DFT results

formula & space group & functional & net magnetic moment per formula unit [μB] \\
\hline
Cr₃PtB₂C & Cmcm & PBE & 0.00 \\
VCr₂ & I4/mmm & r²SCAN & 0.00 \\
HgIn & R-3m & r²SCAN & 0.00 \\
AgC₂O₂ & P2₁/c & r²SCAN+rVV10 & 0.00 \\